Simulation summary

[r2SCAN] N3Ti4Zn (P63/mmc, no. 194): cell volume per atom = 11.2 Å³ per atom
[LDA] Mo4Nb5W (P4/mmm, no. 123): cell volume per atom = 16.1 Å³ per atom
[PBEsol] Cs2H2SSe (P-1), P-1 order with 100% unlike pairs: cell volume per atom = 31.0 Å³ per atom
[r²SCAN+U] TiSi2O5 (P1): cell volume per atom = 15.5 Å³ per atom